{"compound": "C₁₄H₁₂Co₃N₂O₁₂", "space_group": "P1̄", "method": "r²SCAN+rVV10", "bulk modulus K [GPa]": 43}